[HSE06@PBE] bismuth indate (#62): calculated band gap = 3.44 eV
[PBEsol] tetragonal BaO2 (I4/mmm): shear modulus (Hill average) = 40.10 GPa, Young's modulus (Hill average) = 103.0 GPa, elastic constant C11 = 138.9 GPa, elastic constant C12 = 71.80 GPa, elastic constant C13 = 37.54 GPa
[r²SCAN+rVV10] Cs₃Pt₂Sc₃S₁₀ (#8): density = 4.37 g/cm³, cohesive energy = 4.70 eV/atom
[PBEsol] V₆As (#65): volume = 13.3 Å³ per atom